Simulation summary

Hf6In2N [P-3m1] was studied in mBEEF, where its formation enthalpy equals -0.57 eV per atom.

Within r2SCAN meta-GGA, Sr2RhAu [P21/m] is found to have a Sr 4d partial density of states at the Fermi level per eV per Sr atom of 0.18, a Rh 4d partial density of states at the Fermi level per eV per Rh atom of 0.40 and an Au 5d partial density of states at the Fermi level per eV per Au atom of 0.046.

The fluorine-fluorine pair (F_i–F_i) in CaF2 [Fm-3m] was studied in r2SCAN meta-GGA, where its E(1+/0) - E_VBM equals 0.07 eV, its E(0/1-) - E_VBM equals 1.04 eV and its E(1-/2-) - E_VBM equals 1.33 eV.

TaVGaC [P63mc] was studied in r2SCAN meta-GGA, where its reflectance at a wavelength of 450 nm equals 49 %, its reflectance at a wavelength of 550 nm equals 46 %, its reflectance at a wavelength of 633 nm equals 44 % and its reflectance at a wavelength of 650 nm equals 45 %.

Sr2Mn2OSe2F2 [I4/mmm] was studied in r2SCAN meta-GGA, where its valence-band hole effective mass within the ab plane equals 1.3 mₑ.

Within r2SCAN meta-GGA, PdSeO4 [C2/c] (at 300 K) is found to have an ω at 50% κ_ph accumulation (100 nm grains) of 67 cm⁻¹ and an ω at 90% κ_ph accumulation (100 nm grains) of 216 cm⁻¹.

Within r2SCAN meta-GGA, a (100)-oriented surface of TbCo2In [Pmma] (a half-occupied layer of Co termination above TbCoIn) is found to have a specific surface energy of 1.47 J m-2.

NiGeO3 [R-3] was studied in r²SCAN+U+rVV10, where its total magnetic moment per atom equals 0.00 Bohr magnetons per atom.

CaMn2Sn2 [I4/mmm] was studied in DFT (PBEsol) (remark: not the ground state), where its density of states N(E) averaged over approximately E_F ± 0.2 eV equals 0.663 states/eV per atom, its spin polarization ratio near the Fermi energy equals -34.54 % and its largest local spin magnetic moment μ_spin equals 2.513 μB.

Within r²SCAN+rVV10, Cs3AsO3S [P21/m] is found to have an E(VB) − E(VB−1) of 0.00 eV.

SrPd5Ag7 [Imm2] was studied in r2SCAN meta-GGA, where its calculated electronic band gap equals 0.00 eV.

NiPt [Cmmm] was studied in r2SCAN meta-GGA, where its V/N equals 13.3 A^3/atom.

Within mBEEF, HgF [I4/mmm] is found to have a calculated minimum vertical band gap of 2.936 eV.

Ag2Mg2TeO6 [C2/m] was studied in G0W0 from r²SCAN, where its calculated direct–fundamental quasiparticle gap difference (G₀W₀, electron–hole interaction neglected) equals 0.20 eV.

Within r²SCAN+U+rVV10, a (11-22)-oriented surface of CdI2-type TiCl2 [P-3m1] (a half-occupied layer of Cl termination above Ti, 2 Cl and Ti) is found to have a surface relaxation Δz of the outer Cl atoms (relative to the slab center, outward positive) of 0.03 angstrom.

Within r²SCAN+U+rVV10, BeCrSnF6 [P1] is found to have a site-projected magnetic moment of Cr of 3.08 μB.